First-principles data

[MACE-MPA-0 (machine-learned potential)] MgZrIrCo in F-43m: enthalpy of formation = -0.47 eV per atom
[r2SCAN+rVV10] NaAgThBr6 in P42nm: enthalpy of formation = -1.55 eV per atom
[DFT-r2SCAN] LaYGa2O6 in Pmc21: enthalpy of formation = -2.97 eV per atom
[DFT-r2SCAN] BaAu4Zn6 in P-6m2: enthalpy of formation = -0.36 eV per atom